DFT results

Task: estimate the HSE06 result for Au2RuZr (P4/mmm).
Answer: calculated bandgap energy 0.0 eV